First-principles data

Compound; Method; me* [m_e]; expt.
wurtzite cadmium oxide; r2SCAN; 0.07; CdO (Fm-3m): electron mass = 0.2 m_e (300 K)